formula  space group  method  result
HfNb₂Ge  Cmcm, #63  r2SCAN  unscreened plasma energy of free electrons 4.09 eV; least unscreened plasma energy over polarisations 2.63 eV; lowest plasmon 19.35 eV; plasmonic quality −ε1/ε2 at 633 nm 0.13; sunlight absorbed by an opaque piece 39 %; daylight through a 10 nm film 21 %
KSrF4  I41/amd  r2SCAN  unscreened plasma energy of free electrons 1.54 eV; least unscreened plasma energy over polarisations 0.12 eV; lowest plasmon 2.78 eV; width of clear window above plasmon 9.41 eV; sunlight absorbed by an opaque piece 72 %; daylight through a 10 nm film 99 %
Au₈Zn₂Ga  C2/m, #12  r2SCAN  unscreened plasma energy of free electrons 6.77 eV; least unscreened plasma energy over polarisations 6.24 eV; plasmonic quality −ε1/ε2 at 633 nm 1.1; sunlight absorbed by an opaque piece 24 %; daylight through a 10 nm film 29 %; width of hyperbolic range 0.00 eV
Sr3Mg2In3  Cmcm  r2SCAN  unscreened plasma energy of free electrons 2.92 eV; least unscreened plasma energy over polarisations 2.44 eV; lowest plasmon 10.52 eV; plasmonic quality −ε1/ε2 at 633 nm 0.50; sunlight absorbed by an opaque piece 41 %; daylight through a 10 nm film 35 %
Ti2MoNi  P4/mmm  r2SCAN  unscreened plasma energy of free electrons 4.61 eV; least unscreened plasma energy over polarisations 4.02 eV; lowest plasmon 12.04 eV; sunlight absorbed by an opaque piece 37 %; daylight through a 10 nm film 15 %; width of hyperbolic range 0.00 eV
Ca₂NiAgN  P4/mmm, #123  r2SCAN  unscreened plasma energy of free electrons 3.28 eV; least unscreened plasma energy over polarisations 2.58 eV; lowest plasmon 8.07 eV; sunlight absorbed by an opaque piece 49 %; daylight through a 10 nm film 37 %; width of hyperbolic range 0.15 eV
YNiPb  Pnma, #62  r2SCAN  unscreened plasma energy of free electrons 3.55 eV; least unscreened plasma energy over polarisations 3.20 eV; lowest plasmon 13.95 eV; sunlight absorbed by an opaque piece 50 %; daylight through a 10 nm film 31 %; width of hyperbolic range 0.00 eV
Fe₇Co₂  P3̄m1, #164  r2SCAN  unscreened plasma energy of free electrons 6.05 eV; least unscreened plasma energy over polarisations 5.91 eV; lowest plasmon 7.04 eV; plasmonic quality −ε1/ε2 at 633 nm 0.08; sunlight absorbed by an opaque piece 38 %; daylight through a 10 nm film 22 %
Y₈AgGe₃Te₄  R3̄m, #166  r²SCAN+rVV10  unscreened plasma energy of free electrons 2.08 eV; least unscreened plasma energy over polarisations 1.97 eV; lowest plasmon 14.93 eV; sunlight absorbed by an opaque piece 61 %; daylight through a 10 nm film 40 %; width of hyperbolic range 0.00 eV
B₆C  R3̄m, #166  r2SCAN  unscreened plasma energy of free electrons 1.50 eV; least unscreened plasma energy over polarisations 1.32 eV; sunlight absorbed by an opaque piece 67 %; daylight through a 10 nm film 39 %; width of hyperbolic range 0.00 eV; mean interband ε2 from 800 to 2500 nm 2.7
LaAu2In4  Pnma  r2SCAN  unscreened plasma energy of free electrons 3.21 eV; least unscreened plasma energy over polarisations 2.62 eV; lowest plasmon 11.72 eV; plasmonic quality −ε1/ε2 at 633 nm 0.17; sunlight absorbed by an opaque piece 36 %; daylight through a 10 nm film 16 %
Ca₂Ir₂Ge₂B  C2/m, #12  r2SCAN  unscreened plasma energy of free electrons 3.20 eV; least unscreened plasma energy over polarisations 1.80 eV; lowest plasmon 16.28 eV; sunlight absorbed by an opaque piece 54 %; daylight through a 10 nm film 37 %; width of hyperbolic range 0.05 eV
Rh₄Ga₃Sn  I4/mmm, #139  r2SCAN  unscreened plasma energy of free electrons 5.85 eV; least unscreened plasma energy over polarisations 5.07 eV; lowest plasmon 18.31 eV; sunlight absorbed by an opaque piece 44 %; daylight through a 10 nm film 28 %; width of hyperbolic range 0.00 eV
Hf4InSn  Cmmm  r2SCAN  unscreened plasma energy of free electrons 3.82 eV; least unscreened plasma energy over polarisations 3.06 eV; lowest plasmon 15.47 eV; plasmonic quality −ε1/ε2 at 633 nm 0.00; sunlight absorbed by an opaque piece 44 %; daylight through a 10 nm film 20 %
Co₅Ni₃  I4̄m2, #119  r2SCAN  unscreened plasma energy of free electrons 6.66 eV; least unscreened plasma energy over polarisations 6.45 eV; lowest plasmon 12.05 eV; plasmonic quality −ε1/ε2 at 633 nm 0.46; sunlight absorbed by an opaque piece 29 %; daylight through a 10 nm film 20 %
ZrTiCN  R3m, #160  r2SCAN  unscreened plasma energy of free electrons 6.09 eV; lowest plasmon 15.28 eV; sunlight absorbed by an opaque piece 47 %; daylight through a 10 nm film 60 %; width of hyperbolic range 0.00 eV; mean interband ε2 from 800 to 2500 nm 5.2
Ni₃Al₉Si  P6₃/mmc, #194  r2SCAN  unscreened plasma energy of free electrons 4.74 eV; least unscreened plasma energy over polarisations 4.48 eV; lowest plasmon 17.89 eV; plasmonic quality −ε1/ε2 at 633 nm 0.61; sunlight absorbed by an opaque piece 25 %; daylight through a 10 nm film 13 %
Sc₅Ru₄Pb  P4/mmm, #123  r2SCAN  unscreened plasma energy of free electrons 5.00 eV; least unscreened plasma energy over polarisations 2.59 eV; lowest plasmon 11.58 eV; sunlight absorbed by an opaque piece 41 %; daylight through a 10 nm film 28 %; width of hyperbolic range 0.00 eV
Sc₄Rh₃  R3̄m, #166  r2SCAN  unscreened plasma energy of free electrons 3.72 eV; least unscreened plasma energy over polarisations 3.57 eV; lowest plasmon 10.83 eV; plasmonic quality −ε1/ε2 at 633 nm 0.22; sunlight absorbed by an opaque piece 44 %; daylight through a 10 nm film 33 %
ScZrAl  I4mm, #107  r2SCAN  unscreened plasma energy of free electrons 3.69 eV; least unscreened plasma energy over polarisations 2.62 eV; lowest plasmon 15.33 eV; plasmonic quality −ε1/ε2 at 633 nm 0.09; sunlight absorbed by an opaque piece 41 %; daylight through a 10 nm film 23 %
Ti₈ON₇  Fm3̄m, #225  r2SCAN  unscreened plasma energy of free electrons 4.57 eV; lowest plasmon 3.12 eV; width of clear window above plasmon 0.00 eV; plasmonic quality −ε1/ε2 at 633 nm 1.9; sunlight absorbed by an opaque piece 27 %; daylight through a 10 nm film 50 %
Ca₂Ir₂Sn  Immm, #71  r2SCAN  unscreened plasma energy of free electrons 3.86 eV; least unscreened plasma energy over polarisations 2.84 eV; lowest plasmon 11.59 eV; plasmonic quality −ε1/ε2 at 633 nm 0.01; sunlight absorbed by an opaque piece 53 %; daylight through a 10 nm film 36 %
Sr2Zn3In  Fmmm  r2SCAN  unscreened plasma energy of free electrons 4.43 eV; least unscreened plasma energy over polarisations 3.51 eV; lowest plasmon 2.86 eV; width of clear window above plasmon 0.00 eV; plasmonic quality −ε1/ε2 at 633 nm 1.9; sunlight absorbed by an opaque piece 31 %
FeCoAl₁₂  Amm2, #38  r2SCAN  unscreened plasma energy of free electrons 3.57 eV; least unscreened plasma energy over polarisations 2.95 eV; lowest plasmon 17.42 eV; plasmonic quality −ε1/ε2 at 633 nm 0.12; sunlight absorbed by an opaque piece 33 %; daylight through a 10 nm film 11 %